First-principles data

Calculations on triclinic ordered Hf0.75Zr0.25O2 (space group P1, No. 1) with r2SCAN yield a flatness of the equilibrium shape of 1.13, a share of the equilibrium shape on its main form of face of 22 % and a sphericity of the equilibrium shape of 0.876.